Simulation summary

compound, space group, method, result
Sn3SiSe8, P-3m1, PET-MAD-S 1.6+D3(BJ) (machine-learned potential), conventional cell volume (12 atoms) 297.8 Å³
tetragonal Tl2Cs3Br5Cl2, I4/mmm, r²SCAN+rVV10, conventional cell volume (24 atoms) 927.8 Å³
LiAlSe2, I4/mcm, DFT (LDA), conventional cell volume (Z = 4) 317.2 Å³
cubic InPd, P213, vdW-DF3-opt2, conventional cell volume 143.3 Å³; number of formula units Z 4; volume per atom 17.91 Å³
monoclinic PdGeS3, C2/m, r²SCAN+rVV10, conventional cell volume 428.0 Å³; number of atoms in the cell 20
bcc Ba, -, PET-OMAD-S (machine-learned potential), conventional cell volume 116.3 Å³; number of atoms in the cell 2
triclinic TaHf2TlO8, P1, DFT (r2SCAN), conventional cell volume (12 atoms) 141.1 Å³; volume per atom 11.76 Å³
alpha-cristobalite GeO2, P41212, DFT-PBEsol, conventional cell volume (Z = 4) 178.5 Å³; volume per atom 14.88 Å³
orthorhombic Ru2W2NbTa3, Pmm2, DFT-PBEsol, conventional cell volume 128.0 Å³; number of atoms in the cell 8; volume per atom 16.00 Å³
monoclinic InY4Si, P21/m, DFT (r2SCAN), conventional cell volume 328.3 Å³; number of atoms in the cell 12; volume per atom 27.36 Å³
orthorhombic Al3Cu, Cmmm, WC, conventional cell volume 117.7 Å³; number of atoms in the cell 8; volume per atom 14.72 Å³
tetragonal AlIn2As2Sb, I-4m2, DFT-PBEsol, conventional cell volume 338.2 Å³; number of formula units Z 2
tetragonal CoZrGe2, P4/nmm, SCAN, conventional cell volume 126.0 Å³; number of atoms in the cell 8
cubic Y4SeS3, Pm-3m, DFT-PBEsol, conventional cell volume 168.0 Å³; number of formula units Z 1
orthorhombic CuCo6Ti5, Immm, DFT (r2SCAN), conventional cell volume (Z = 2) 306.5 Å³; volume per atom 12.77 Å³
ZnGaAsI, P-3m1, r²SCAN+rVV10, conventional cell volume 216.4 Å³; number of formula units Z 2
Pd2Cu3Ag2, Cm, DFT (r2SCAN), conventional cell volume 198.8 Å³; number of formula units Z 2
In2O3, P-3m1, DFT-PBE, conventional cell volume 64.96 Å³; number of atoms in the cell 5
Mg4PoSe3, P-6m2, DFT (r2SCAN), conventional cell volume 180.5 Å³; number of formula units Z 1
trigonal MgCa2O3, P-3m1, MACE-MPA-0 (machine-learned potential), conventional cell volume (6 atoms) 75.44 Å³
cubic perovskite CsCaCl3, Pm-3m, r²SCAN+rVV10, conventional cell volume 154.8 Å³; number of formula units Z 1
Sc4Mg5Ag, P4/mmm, DFT (r2SCAN), conventional cell volume 222.0 Å³; number of formula units Z 1; volume per atom 22.20 Å³
La(OH)3·H2O, Cm, r²SCAN+D4, conventional cell volume 192.0 Å³; number of atoms in the cell 20
tetragonal Zr4Sc, I4/m, r²SCAN+SOC, conventional cell volume (10 atoms) 233.9 Å³